Calculated properties

[r2SCAN + spin-orbit coupling] ZnO (zinc(II) oxide) [P63mc] (remark: The undoped crystal's own electrons and holes change the coefficient by 10 μV/K or more up to 10¹⁸ per cm³ at 900 K, and the second set's often at heavier doping and lower temperature too. Those values hang on the gap, and on giving electrons and holes the same relaxation time. r2SCAN usually makes a gap too narrow): intrinsic charge-carrier density (n_i, 600 K) = 7.5e+14 cm^-3, intrinsic charge-carrier density (n_i, 900 K) = 6.1e+16 cm^-3
[r2SCAN+rVV10] Fm-3m TiN(100) on Pna21 CdP2(100): shortest interatomic distance across the interface = 2.46 Å, dipole potential step across the interface = -0.802 eV
[hybrid DFT (HSE06)] La4CS2 [Cmmm]: average volume per atom = 27.7 Å3/atom
[DFT (r2SCAN)] Ca3TaN3 [Cmcm], (001) surface, 10.2 Å film: calculated E_gap = 0.80 eV
[r2SCAN+U+rVV10] TiOBr (titanium oxybromide) [Pmmn]: mean Ti spin magnetic moment including the spin polarization it induces = 1 Bohr magnetons
[r2SCAN + spin-orbit coupling] stibioclaudetite (SbAsO3) [P21/c]: hole-band spin splitting = 0.00 meV, valence-band spin-splitting coefficient α = 0.00 eV Å, spin-orbit-induced spin splitting in the conduction band = 0.00 meV, conduction-band spin-splitting constant α = 0.00 eV Å
[DFT-PBEsol] intermetallic MgMnAu2, thin film exposing the (110) face, thickness of about 9 Å, with substitution of the outermost Mg by Al: work function Φ = 4.62 eV
[vdW-DF2] calcium silver rhodium hydride CaAgRhH6 [F-43m], -0.75% strain applied along the [001] axis: E_strain = 0.136 meV per atom, uniaxial stress (tension positive) = -0.435 GPa
[hybrid DFT (HSE06)] TaNbRuCu [P2/m]: calculated E_gap = 0.00 eV
[PET-OMAD-S+D3(BJ) (machine-learned potential)] cesium strontium zinc sulfide Cs2SrZn2S4 [C2/m]: average volume per atom = 25.4 Å3/atom
[hybrid DFT (HSE06)] LiNdGeO4 [Pbcn] (remark: 4f levels left out): calculated E_gap = 6.10 eV
[hybrid DFT (HSE06)] intermetallic Hf2RuAl3 [P63/mmc], +1.2% strain applied along the [11-20] axis: average volume per atom = 16.8 Å3/atom
[DFT (r2SCAN)] sodium zinc platinum oxide Na2ZnPt2O6 [C2/m], at 300 kelvin: grain-interior phonon thermal conductivity parallel to a at 100 nm grain size = 7.8 W/(m K), grain-interior phonon thermal conductivity parallel to b at 100 nm grain size = 6.9 W/(m K), c-axis lattice thermal conductivity of a single 100 nm grain = 2.2 W/(m K)
[SevenNet-l3i5 (machine-learned potential)] copper titanium oxide Cu2Ti3O8 [C2/m]: B_0 = 114 GPa
[DFT (r2SCAN)] ordered Ba0.5Sr0.5Si [Pmc21]: worst-axis ρ_0λ = 129 ×10⁻¹⁶ Ω m²
[DFT (r2SCAN)] AmS2 (americium disulfide) [P21/c]: worst-axis ρ_0λ = 61.4 ×10⁻¹⁶ Ω m², transport spin polarization = 97 %